DFT results

compound, space group, theory, remark, highest optical phonon frequency at Γ [cm^-1]
rhombohedral discandium carbide, R-3m, PET-OMAD-S (machine-learned potential), without LO-TO splitting, 477